{"compound": "Ge2SSe", "space_group": "R-3m", "method": "r2SCAN", "cell volume (hexagonal axes, 12 atoms) [Å³]": 250.4}